Calculated properties

crystal, space group, method, result
Y4Ga12Sn, Im-3m, DFT-r2SCAN, tin 5s occupation number per atom 1.3; occupied Sn 5s band center relative to the Fermi level -7.62 eV; tin 5p occupation number per atom 2.5; occupied Sn 5p band center relative to the Fermi level -4.06 eV
Al2CdB28, #1, DFT-r2SCAN, cadmium 4d occupation number per atom 9.9; Cd 4d-band center vs. VBM (occupied states) -9.14 eV; aluminum 3p occupation number per atom 1.3; Al 3p-band center vs. VBM (occupied states) -7.69 eV; boron 2p occupation number per atom 2.4; B 2p-band center vs. VBM (occupied states) -4.93 eV